DFT results

Cs2RbK3At6 (Cm, #8) | DFT-PBEsol | cell volume 1233 Å³ | number of atoms in the cell 24 | volume per atom 51.36 Å³
MgVGe (P4/nmm, #129) | optPBE-vdW | volume of the conventional unit cell 101.5 Å³ | number of formula units Z 2 | volume per atom 16.92 Å³
W3Sb (P4/nmm, #129) | DFT-r2SCAN | unit cell volume 149.8 Å³ | number of formula units Z 2 | volume per atom 18.72 Å³
TaRuPtPd (Pmmm) | TM | unit cell volume 59.63 Å³ | number of formula units Z 1 | volume per atom 14.91 Å³